orthorhombic MoCu₃RuNi₃ (space group Pmm2) | r2SCAN+rVV10 | unit cell volume 94.85 Å³ | number of formula units Z 1
trigonal In₃NPSb (space group P3m1) | PBE | unit cell volume 153.4 Å³ | number of atoms in the cell 6
tetragonal CaIn₄Sn₃ (space group P4/mmm) | PBE | volume of the unit cell 219.9 Å³ | number of formula units Z 1 | volume per atom 27.49 Å³
Sr7CaAs4 (space group C2/m) | PET-OMat-S (machine-learned potential) | unit cell volume 786.5 Å³ | number of formula units Z 2 | volume per atom 32.77 Å³
tetragonal MgZrTi (space group P4/nmm) | r²SCAN | cell volume (6 atoms) 125.3 Å³
Ta4Co3Ru5Al4 (space group P-43m) | PBEsol | cell volume 221.6 Å³ | number of atoms in the cell 16 | volume per atom 13.85 Å³
lacunar spinel GaMo₄S₈ (space group F4̄3m) | r²SCAN | unit cell volume 938.6 Å³ | number of formula units Z 4
CaCdO2 (space group Pnma) | SCAN+rVV10 | unit cell volume 217.9 Å³ | number of formula units Z 4